Computed values

| Formula | Symmetry | Theory | Result |
|---|---|---|---|
| rhombohedral CsY3Te4 | R-3m | r²SCAN+rVV10 | volume of the conventional unit cell (hexagonal axes, 24 atoms) 805.7 Å³ |
| monoclinic Sc3Se2S2 | C2/m | PBEsol | unit cell volume 301.3 Å³; number of formula units Z 2; volume per atom 21.52 Å³ |
| cubic FeCoAl2 | Fm-3m | PBEsol | cell volume (Z = 4) 181.3 Å³ |
| rhombohedral Ca4Sn3Te7 | R-3m | r²SCAN+rVV10 | volume of the unit cell (hexagonal axes) 1346 Å³; number of atoms in the cell 42 |
| orthorhombic Sr2Au3Si | Pmm2 | r2SCAN | volume of the unit cell 148.7 Å³; number of atoms in the cell 6 |
| cubic MgTiCuZn | F-43m | PBEsol | cell volume (Z = 4) 237.2 Å³; volume per atom 14.82 Å³ |
| tetragonal Ti3Au4 | I4/mmm | PBEsol | volume of the conventional unit cell 230.1 Å³; number of formula units Z 2 |
| tetragonal V4WIn3 | P4/mmm | MACE-MPA-0 (machine-learned potential) | unit-cell volume (Z = 1) 138.9 Å³; volume per atom 17.37 Å³ |
| cotunnite-type CaH2 | Pnma | PET-OMat-S (machine-learned potential) | volume of the unit cell 142.5 Å³; number of atoms in the cell 12 |
| t-ZrO2 | - | WC | unit cell volume 66.14 Å³; number of formula units Z 2; volume per atom 11.02 Å³ |
| trigonal La2SbBr2 | P-3m1 | rev-vdW-DF2 | cell volume V (5 atoms) 172.9 Å³ |
| tetragonal AgCuIn4 | I422 | PBEsol | conventional cell volume 245.3 Å³; number of atoms in the cell 12 |
| hexagonal Sc3Ir2Ag3 | P-62m | PBEsol | volume of the unit cell (8 atoms) 142.7 Å³ |
| triclinic Cr3O8 | P-1 | r²SCAN+U | cell volume 150.8 Å³; number of atoms in the cell 11 |
| cubic Au3Zn | Pm-3m | PBEsol | cell volume V (Z = 1) 65.03 Å³; volume per atom 16.26 Å³ |
| orthorhombic SiCO4 | C2221 | TM | unit cell volume 234.8 Å³; number of atoms in the cell 24; volume per atom 9.785 Å³ |
| tetragonal FeCoSi4 | P4/mmm | PBE | unit cell volume (6 atoms) 77.61 Å³ |
| YInSe2 | R-3m | r2SCAN | unit cell volume (hexagonal axes) 343.3 Å³; number of atoms in the cell 12 |
| tetragonal RuSn2 | I4/mcm | optB86b-vdW | volume of the unit cell (12 atoms) 235.4 Å³ |
| BaCuP | P-6m2 | r2SCAN | volume of the unit cell (15 atoms) 349.1 Å³ |
| Sc6As2PS3 | C2/m | HSE06 | volume of the unit cell (24 atoms) 448.3 Å³ |
| Ag2InGa2Sn3 | C222 | r²SCAN+SOC | cell volume V (Z = 2) 355.2 Å³ |
| triclinic LiOH·2H2O | P1 | r²SCAN+rVV10 | volume of the unit cell (9 atoms) 62.64 Å³ |
| hexagonal RbGe3VO9 | P-6c2 | PBE+U | conventional cell volume (28 atoms) 431.8 Å³; volume per atom 15.42 Å³ |